At the r2SCAN level, hexagonal Sr5In2Al3Sn [P-6m2, No. 187] shows an ωp of 2.37 eV, a vF,rms of 4.01 ×10⁵ m/s, a ρλ of 37.3 ×10⁻¹⁶ Ω m², a lowest free-carrier plasma energy of 2.31 eV, a maximum plasma energy ħω_p of 2.40 eV and a figure of merit ρλ along the optimal transport axis of 34.5 ×10⁻¹⁶ Ω m².

At the r2SCAN+U level, rhombohedral PrMn7O12 [R-3, No. 148] shows an ωp of 1.95 eV, a vF,rms of 3.84 ×10⁵ m/s, a ρλ of 53.1 ×10⁻¹⁶ Ω m², a lowest free-carrier plasma energy of 1.73 eV, a maximum plasma energy ħω_p of 2.06 eV and a figure of merit ρλ along the optimal transport axis of 46.9 ×10⁻¹⁶ Ω m².

According to r2SCAN, orthorhombic Sc2ZrCo [Pnma, No. 62] has an ωp of 1.98 eV, a vF,rms of 1.76 ×10⁵ m/s, a ρλ of 23.7 ×10⁻¹⁶ Ω m², a lowest free-carrier plasma energy of 1.71 eV, a maximum plasma energy ħω_p of 2.40 eV and a figure of merit ρλ along the optimal transport axis of 16.9 ×10⁻¹⁶ Ω m².

According to r2SCAN, VIr4Ga3 [I4/mmm] has an ωp of 2.75 eV, a vF,rms of 4.37 ×10⁵ m/s, a ρλ of 33.1 ×10⁻¹⁶ Ω m², a lowest free-carrier plasma energy of 2.33 eV, a maximum plasma energy ħω_p of 2.93 eV and a figure of merit ρλ along the optimal transport axis of 28.7 ×10⁻¹⁶ Ω m².

At the r2SCAN+U level, trigonal BiNiTeO6 [P-31c, No. 163] shows an ωp of 1.02 eV, a vF,rms of 1.51 ×10⁵ m/s, a ρλ of 79.9 ×10⁻¹⁶ Ω m², a lowest free-carrier plasma energy of 0.92 eV, a maximum plasma energy ħω_p of 1.19 eV and a figure of merit ρλ along the optimal transport axis of 57.1 ×10⁻¹⁶ Ω m².

According to r2SCAN, cubic TiPdCu4 [F-43m, No. 216] has an ωp of 2.52 eV, a vF,rms of 3.35 ×10⁵ m/s and a ρλ of 28.3 ×10⁻¹⁶ Ω m².

According to r2SCAN, tetragonal SrY2In2 [P4/mbm, No. 127] has an ωp of 3.17 eV, a vF,rms of 3.88 ×10⁵ m/s, a ρλ of 22.0 ×10⁻¹⁶ Ω m², a lowest free-carrier plasma energy of 2.34 eV, a maximum plasma energy ħω_p of 4.38 eV and a figure of merit ρλ along the optimal transport axis of 12.8 ×10⁻¹⁶ Ω m².

At the r2SCAN level, La3Y4S8 [C2/m] shows an ωp of 3.71 eV, a vF,rms of 5.95 ×10⁵ m/s, a ρλ of 23.0 ×10⁻¹⁶ Ω m², a lowest free-carrier plasma energy of 3.67 eV, a maximum plasma energy ħω_p of 3.75 eV and a figure of merit ρλ along the optimal transport axis of 22.6 ×10⁻¹⁶ Ω m².

According to r2SCAN, Ag8Ga6Sn [R-3] has an ωp of 5.95 eV, a vF,rms of 8.74 ×10⁵ m/s, a ρλ of 12.9 ×10⁻¹⁶ Ω m², a lowest free-carrier plasma energy of 5.86 eV, a maximum plasma energy ħω_p of 6.11 eV and a figure of merit ρλ along the optimal transport axis of 12.6 ×10⁻¹⁶ Ω m².

At the r2SCAN level, α-V5As3 shows an ωp of 1.76 eV, a vF,rms of 1.59 ×10⁵ m/s, a ρλ of 27.5 ×10⁻¹⁶ Ω m², a lowest free-carrier plasma energy of 1.49 eV, a maximum plasma energy ħω_p of 2.20 eV and a figure of merit ρλ along the optimal transport axis of 18.3 ×10⁻¹⁶ Ω m².

According to r2SCAN+rVV10, K4Ce3MnSe8 [R-3m] has an ωp of 0.10 eV, a vF,rms of 0.09 ×10⁵ m/s, a ρλ of 566 ×10⁻¹⁶ Ω m², a lowest free-carrier plasma energy of 0.02 eV, a maximum plasma energy ħω_p of 0.13 eV and a figure of merit ρλ along the optimal transport axis of 383 ×10⁻¹⁶ Ω m².

According to r2SCAN, tetragonal LaNiRhAl2 [P4/nmm, No. 129] has an ωp of 3.56 eV, a vF,rms of 3.95 ×10⁵ m/s, a ρλ of 16.6 ×10⁻¹⁶ Ω m², a lowest free-carrier plasma energy of 2.67 eV, a maximum plasma energy ħω_p of 3.93 eV and a figure of merit ρλ along the optimal transport axis of 13.5 ×10⁻¹⁶ Ω m².

At the r2SCAN level, tetragonal MgRh2Sb [P4/mmm, No. 123] shows an ωp of 5.92 eV, a vF,rms of 8.58 ×10⁵ m/s, a ρλ of 12.8 ×10⁻¹⁶ Ω m², a lowest free-carrier plasma energy of 4.78 eV, a maximum plasma energy ħω_p of 7.71 eV and a figure of merit ρλ along the optimal transport axis of 7.57 ×10⁻¹⁶ Ω m².

At the r2SCAN level, rhombohedral ordered AuIn0.5Al0.5 [R-3m, No. 166] shows an ωp of 7.53 eV, a vF,rms of 11.2 ×10⁵ m/s, a ρλ of 10.3 ×10⁻¹⁶ Ω m², a lowest free-carrier plasma energy of 7.22 eV, a maximum plasma energy ħω_p of 8.10 eV and a figure of merit ρλ along the optimal transport axis of 8.97 ×10⁻¹⁶ Ω m².

According to r2SCAN, tetragonal CoPd2 [I4/mmm, No. 139] has an ωp of 6.50 eV, a vF,rms of 5.80 ×10⁵ m/s, a ρλ of 8.07 ×10⁻¹⁶ Ω m², a lowest free-carrier plasma energy of 5.81 eV, a maximum plasma energy ħω_p of 6.83 eV and a figure of merit ρλ along the optimal transport axis of 6.93 ×10⁻¹⁶ Ω m².

At the r2SCAN level, orthorhombic SrAgGa2Ge [Imm2, No. 44] shows an ωp of 4.48 eV, a vF,rms of 8.35 ×10⁵ m/s, a ρλ of 21.6 ×10⁻¹⁶ Ω m², a lowest free-carrier plasma energy of 3.59 eV, a maximum plasma energy ħω_p of 5.21 eV and a figure of merit ρλ along the optimal transport axis of 16.3 ×10⁻¹⁶ Ω m².

At the r2SCAN level, tetragonal Nb5VW2 [I4/mmm, No. 139] shows an ωp of 4.91 eV, a vF,rms of 3.89 ×10⁵ m/s, a ρλ of 8.93 ×10⁻¹⁶ Ω m², a lowest free-carrier plasma energy of 4.86 eV, a maximum plasma energy ħω_p of 5.00 eV and a figure of merit ρλ along the optimal transport axis of 8.93 ×10⁻¹⁶ Ω m².

At the r2SCAN+rVV10 level, SrZn3Sb3 [P63/m] shows an ωp of 2.23 eV, a vF,rms of 3.95 ×10⁵ m/s, a ρλ of 40.7 ×10⁻¹⁶ Ω m², a lowest free-carrier plasma energy of 1.90 eV, a maximum plasma energy ħω_p of 2.77 eV and a figure of merit ρλ along the optimal transport axis of 25.9 ×10⁻¹⁶ Ω m².

According to r2SCAN, rhombohedral BaY2Pt9 [R-3m, No. 166] has an ωp of 3.47 eV, a vF,rms of 3.65 ×10⁵ m/s, a ρλ of 15.8 ×10⁻¹⁶ Ω m², a lowest free-carrier plasma energy of 2.66 eV, a maximum plasma energy ħω_p of 3.81 eV and a figure of merit ρλ along the optimal transport axis of 13.3 ×10⁻¹⁶ Ω m².

At the r2SCAN level, monoclinic Ca6Pd3Pt [P2_1/m, No. 11] shows an ωp of 2.40 eV, a vF,rms of 3.84 ×10⁵ m/s, a ρλ of 35.2 ×10⁻¹⁶ Ω m², a lowest free-carrier plasma energy of 1.98 eV, a maximum plasma energy ħω_p of 2.59 eV and a figure of merit ρλ along the optimal transport axis of 29.4 ×10⁻¹⁶ Ω m².

At the r2SCAN level, BaPt3Ge3 [Pm-3n] shows an ωp of 3.15 eV, a vF,rms of 4.35 ×10⁵ m/s and a ρλ of 23.6 ×10⁻¹⁶ Ω m².

According to r2SCAN, tetragonal La2AgZn3Sn4 [P-4m2, No. 115] has an ωp of 4.15 eV, a vF,rms of 7.68 ×10⁵ m/s, a ρλ of 27.0 ×10⁻¹⁶ Ω m², a lowest free-carrier plasma energy of 1.59 eV, a maximum plasma energy ħω_p of 4.95 eV and a figure of merit ρλ along the optimal transport axis of 19.8 ×10⁻¹⁶ Ω m².

At the r2SCAN level, orthorhombic Y3NiZn3 [Imm2, No. 44] shows an ωp of 3.25 eV, a vF,rms of 3.32 ×10⁵ m/s, a ρλ of 16.6 ×10⁻¹⁶ Ω m², a lowest free-carrier plasma energy of 1.99 eV, a maximum plasma energy ħω_p of 4.02 eV and a figure of merit ρλ along the optimal transport axis of 11.6 ×10⁻¹⁶ Ω m².

According to r2SCAN, rhombohedral Y3NbCo8 [R3m, No. 160] has an ωp of 2.54 eV, a vF,rms of 2.07 ×10⁵ m/s, a ρλ of 18.0 ×10⁻¹⁶ Ω m², a lowest free-carrier plasma energy of 2.23 eV, a maximum plasma energy ħω_p of 2.68 eV and a figure of merit ρλ along the optimal transport axis of 16.5 ×10⁻¹⁶ Ω m².

At the r2SCAN level, tetragonal BaRuGe3 [I4mm, No. 107] shows an ωp of 3.36 eV, a vF,rms of 4.19 ×10⁵ m/s, a ρλ of 20.4 ×10⁻¹⁶ Ω m², a lowest free-carrier plasma energy of 3.35 eV, a maximum plasma energy ħω_p of 3.37 eV and a figure of merit ρλ along the optimal transport axis of 19.4 ×10⁻¹⁶ Ω m².

At the r2SCAN level, tetragonal Ca2Rh4Sn3Sb [P-4m2, No. 115] shows an ωp of 3.61 eV, a vF,rms of 4.72 ×10⁵ m/s, a ρλ of 19.2 ×10⁻¹⁶ Ω m², a lowest free-carrier plasma energy of 2.65 eV, a maximum plasma energy ħω_p of 4.00 eV and a figure of merit ρλ along the optimal transport axis of 15.4 ×10⁻¹⁶ Ω m².

According to r2SCAN+rVV10, Bi3Se2S2 [C2/m] has an ωp of 3.04 eV, a vF,rms of 5.22 ×10⁵ m/s, a ρλ of 30.6 ×10⁻¹⁶ Ω m², a lowest free-carrier plasma energy of 1.47 eV, a maximum plasma energy ħω_p of 4.46 eV and a figure of merit ρλ along the optimal transport axis of 15.9 ×10⁻¹⁶ Ω m².

According to r2SCAN, ScRhAl [P-62m] has an ωp of 3.54 eV, a vF,rms of 3.70 ×10⁵ m/s, a ρλ of 15.9 ×10⁻¹⁶ Ω m², a lowest free-carrier plasma energy of 2.85 eV, a maximum plasma energy ħω_p of 4.63 eV and a figure of merit ρλ along the optimal transport axis of 8.91 ×10⁻¹⁶ Ω m².

At the r2SCAN level, monoclinic Hf5ZrN6 [C2/m, No. 12] shows an ωp of 7.68 eV, a vF,rms of 9.46 ×10⁵ m/s, a ρλ of 8.27 ×10⁻¹⁶ Ω m², a lowest free-carrier plasma energy of 7.46 eV, a maximum plasma energy ħω_p of 7.96 eV and a figure of merit ρλ along the optimal transport axis of 7.70 ×10⁻¹⁶ Ω m².

At the r2SCAN level, tetragonal BaNi2In2 [P4/nmm, No. 129] shows an ωp of 3.85 eV, a vF,rms of 4.29 ×10⁵ m/s, a ρλ of 15.1 ×10⁻¹⁶ Ω m², a lowest free-carrier plasma energy of 2.64 eV, a maximum plasma energy ħω_p of 4.32 eV and a figure of merit ρλ along the optimal transport axis of 11.5 ×10⁻¹⁶ Ω m².

According to r2SCAN, hexagonal LiTbGe [P-62m, No. 189] has an ωp of 0.76 eV, a vF,rms of 3.68 ×10⁵ m/s, a ρλ of 368 ×10⁻¹⁶ Ω m², a lowest free-carrier plasma energy of 0.50 eV, a maximum plasma energy ħω_p of 1.10 eV and a figure of merit ρλ along the optimal transport axis of 204 ×10⁻¹⁶ Ω m².

According to r2SCAN, orthorhombic La5AuIn2 [Pbam, No. 55] has an ωp of 1.78 eV, a vF,rms of 1.87 ×10⁵ m/s, a ρλ of 32.0 ×10⁻¹⁶ Ω m², a lowest free-carrier plasma energy of 1.59 eV, a maximum plasma energy ħω_p of 1.93 eV and a figure of merit ρλ along the optimal transport axis of 27.5 ×10⁻¹⁶ Ω m².